Crystal; Symmetry; Method; Remark; Result
GaCr2VN2; Cmcm, No. 63; r²SCAN; -; net magnetic moment 0.00 μB/formula unit
NH4V(NH3)O(PO4); P2_1, No. 4; r²SCAN+U+rVV10; -; magnetic moment 1.00 μB/formula unit
HfZr3O6S2; Pcca, No. 54; r²SCAN; -; net magnetic moment 0.00 μB per formula unit
La32N31Se; Pm-3m, No. 221; r²SCAN; -; magnetic moment 0.00 μB/formula unit
Pd3In; P6_3/mmc, No. 194; r²SCAN; -; total spin moment 0.00 μB/formula unit
Y(OH)Se·H2O; Pma2, No. 28; r²SCAN+rVV10; -; total spin moment 0.00 μB per formula unit
YPt2In; P63/mmc; PBE; -; net moment per formula unit 0.00 μB
SrHgPaCl6; P-31c, No. 163; r²SCAN+rVV10; -; magnetic moment 1.00 μB per formula unit
SrPd2P2; I4/mmm, No. 139; r²SCAN; -; magnetic moment 0.00 μB/formula unit
beryllium silicon nitride; R32, No. 155; HSE06; -; net moment 0.00 μB/formula unit
SrLa2RuO6; R-3, No. 148; HSE12; another spin order may be lower; total spin moment per formula unit 2.0 μB
Ba4Ti3O10; Cmce; HSE06; -; total spin moment 0.00 μB per formula unit
FePd3Cu; Cmcm, No. 63; HSE06; -; net magnetic moment per formula unit 4.36 μB
fct iron platinum; -; HSE06; -; net moment per formula unit 3.62 μB
Fe5Pd; P-3m1, No. 164; HISS; -; magnetic moment 15.02 μB per formula unit
MgNiGaO4; Imma, No. 74; BEEF-vdW; another spin order may be lower; magnetic moment 0.99 μB per formula unit
TiNiCo6; I4/mmm, No. 139; WC; another spin order may be lower; total spin moment 8.32 μB per formula unit
InCrO2; R-3m; LDA; other calculations of this phase find no net moment; magnetic moment 2.89 μB/formula unit
wurtzite cadmium(II) sulfide; -; r²SCAN+rVV10; -; net moment 0.00 μB per formula unit
Sr4ScHO5; R-3m, No. 166; r²SCAN; -; net moment 0.00 μB per formula unit
K4Ge2SiTe6; P-1, No. 2; r²SCAN; -; total magnetic moment 0.00 μB/formula unit
LaZrSbO6; P312, No. 149; PBE0; -; net moment 0.00 μB/formula unit
MgMnCu2N; P4/mmm, No. 123; OFR2; not the ground state; total magnetic moment per formula unit 2.70 μB
Y2ZrN2S2; P2_1/m, No. 11; r²SCAN+rVV10; -; total magnetic moment per formula unit 0.00 μB
RbIrTaO6; Imm2; r²SCAN; -; total spin moment per formula unit 0.00 μB
Mg31Ru32AlP32; Cm, No. 8; r²SCAN; -; total spin moment 0.00 μB/formula unit
Rb2PaS3; C2/m, No. 12; r²SCAN+rVV10; -; net magnetic moment 0.00 μB per formula unit
TiV3S5Te3; P3m1, No. 156; rev-vdW-DF2; another spin order may be lower; magnetic moment per formula unit 2.11 μB
AgCd; Pnma, No. 62; r²SCAN; -; net magnetic moment per formula unit 0.00 μB
BaMg3CdTe5; P2_13, No. 198; r²SCAN+rVV10; -; magnetic moment 0.00 μB/formula unit
vacancy-ordered double perovskite Cs2PdI6; -; r²SCAN+rVV10; -; net magnetic moment 0.00 μB per formula unit
UAs2; P4/nmm; LDA; other calculations of this phase find no net moment; magnetic moment 1.27 μB per formula unit